Crystal, Space group, Case, Theory, Remark, Result
In₂Ir₄Mg₂B, "I4/mmm, #139", -, DFT (r2SCAN), -, C11 314 GPa; C12 78.3 GPa; C13 121 GPa; C33 257 GPa; C44 41.6 GPa; C66 84.3 GPa
ZnS, -, "migration of the Ta interstitial, zinc-blende, doubly positive, unpaired electrons: 3", RPA+ on r2SCAN's orbitals, "If the spin changes on the way, to 1 unpaired electrons, the barrier in r2SCAN could be as low as 1.21 eV; If the spin changes on the way, to 1 unpaired electrons, the barrier in HSE06 could be as low as 1.48 eV; this method missed its lab check", energy barrier for migration in three dimensions 1.69 eV
Sn₂Ag₆Sr, "P4/mmm, #123", "Pb incorporated on the Ag sublattice (14-fold site), 1/24 substitution", PET-OMAD-S (machine-learned potential), -, energy of substitution 0.5 eV
SrBaAsI, "R3m, #160", -, r2SCAN+rVV10, -, formation energy from the elements -1.7 eV/atom
IrRuBa₂O₆, "R-3m, #166", -, DFT (r2SCAN), has imaginary modes; without LO-TO splitting, highest optical phonon frequency at Γ 694 cm-1
Zn₃CuSc, "P2₁/m, #11", -, DFT (r2SCAN), -, N(E_F) 0.41 per eV per atom
a-Hf₁₆.₆₇O₆₆.₆₇Si₁₆.₆₇, -, "Sr incorporated on the Hf site, mean value for the sites sampled", DFT (r2SCAN), the same calculation in HSE06 failed its lab check; a learned potential made the glass, transition level ε(-/0) measured from the VBM 1.05 eV; transition level ε(2-/-) measured from the VBM 0.96 eV; transition level ε(2-/0) measured from the VBM 1.00 eV
La3InSe6, Cmc21, -, r2SCAN+rVV10, -, "Se 4p PDOS per atom integrated over occupied states 4.6; selenium 4p band centre (filled states only, valence band top at zero) -1.65 eV"
Zr₆As₂S, "C2/m, #12", -, DFT (r2SCAN), -, shear modulus of elasticity 57.1 GPa; Young's modulus (Y) 149 GPa; Poisson's ratio (μ) 0.31; mass per unit volume 6.70 g cm⁻³; hydrostatic bulk modulus 125 GPa; elastic anisotropy (universal index) 1.6
TiBi₃Tl₃S₈, "R-3m, #166", -, r2SCAN+rVV10, -, closest Ti–S contact distance 2.49 Å; closest Bi–S contact distance 2.79 Å; closest Tl–S contact distance 3.11 Å
WHfCaO₆, "P-31c, #163", -, DFT (r2SCAN), -, energy offset between the first and second valence bands 0.00 eV
NiCu3, R-3m, -, DFT (r2SCAN), -, electric field gradient (EFG) V_zz at nickel nuclei -3.66 ×10²¹ V/m²; quadrupole asymmetry parameter for nickel 0.00; absolute value of eQV_zz/h at the nickel nucleus 14.3 MHz; highest NQR transition frequency for Ni 7.17 MHz
Be₂ZnS₃, "Fdd2, #43", "vacant S site, at (0.02, 0.42, 0.62) on the 16b Wyckoff position", r2SCAN with HSE06 band edges, -, transition level ε(0/2+) measured from the VBM 1.59 eV; transition level ε(0/2+) measured down from the CBM 2.51 eV; transition level ε(-/0) measured from the VBM 3.81 eV; transition level ε(-/0) measured down from the CBM 0.29 eV; transition level ε(2-/-) measured from the VBM 3.95 eV; transition level ε(2-/-) measured down from the CBM 0.15 eV
RhCr₄CuSe₈, "F-43m, #216", -, DFT (r2SCAN), -, average net Bader charge per Cu atom 0.49 e; average net Bader charge per Cr atom 1.22 e; average net Bader charge per Rh atom 0.28 e; average net Bader charge per Se atom -0.71 e
Hf2NbSnS8, P2/m, "As substituting for S (next to 1 Hf and 2 Sn), 1 in 16", optB88-vdW, -, DOS within ~0.4 eV of E_F 0.235 states/eV per atom
Th₂YP₃, "Immm, #71", -, DFT (r2SCAN), -, average net Bader charge per Y atom 1.80 e; average net Bader charge per Th atom 1.93 e; average net Bader charge per P atom -1.89 e
CuPr₂Ge₃, "Fmmm, #69", -, r2SCAN+rVV10, -, bulk modulus B 91 GPa
U₃O₁₀H₂, "P-1, #2", -, DFT (r2SCAN), -, "rms displacement of U along the a axis at 298 K 0.074 Å; RMS atomic displacement (U, b axis, 298 K) 0.083 Å; 298 K rms displacement ⟨u_c²⟩^(1/2) of uranium atoms 0.086 Å; rms displacement of O along the a axis at 298 K 0.113 Å; RMS atomic displacement (O, b axis, 298 K) 0.122 Å; 298 K rms displacement ⟨u_c²⟩^(1/2) of oxygen atoms 0.119 Å"
IrMg₂Y, "Cmcm, #63", -, DFT (r2SCAN), -, Y 4d PDOS per atom integrated over occupied states 2.3; occupied Y 4d band center relative to the Fermi level -2.20 eV; Ir 5d PDOS per atom integrated over occupied states 8.5; occupied Ir 5d band center relative to the Fermi level -2.46 eV
NaRb₂NF₆, "Fm-3m, #225", -, DD-r2SCANH, -, theoretical lowest direct bandgap 6.443 eV
"LaScO₃/BaSn₀.₇₅Ti₀.₂₅O₃ heterostructure, coherently strained to (001)-oriented LaScO₃", -, -, a dielectric-dependent hybrid+SOC, this method failed a lab check: barrier for electrons, E_c(BaSn₀.₇₅Ti₀.₂₅O₃) - E_c(LaScO₃) -1.918 eV
InPdRhHf, "F-43m, #216", -, DFT (r2SCAN), -, formation energy from the elements -0.8 eV/atom
Cu₂C₅NH₄SCl, "Pc, #7", -, r2SCAN shifted to the HSE06 gap, -, static index of refraction (electronic only) 2.04; high-frequency dielectric constant 4.16; refractive index at a wavelength of 589 nm 2.16; optical birefringence (λ → ∞) 0.360; optical birefringence at 589 nm 0.468; Abbe number 8.9
CdCu₂O₃, "Pmmn, #59", -, r2SCAN shifted to the HSE06 gap, -, static index of refraction (electronic only) 2.50; high-frequency dielectric constant 6.26; refractive index at a wavelength of 589 nm 2.80; optical birefringence (λ → ∞) 1.004; optical birefringence at 589 nm 1.512; direct optical absorption onset E_onset at 1 μm⁻¹ 2.98 eV